First-principles data

With DFT (r2SCAN), we obtain for RbGaH2 [I41/amd] a density of 3.36 g/cm³, an energy above competing phases of 53 meV/atom and a cohesive energy of 2.32 eV/atom.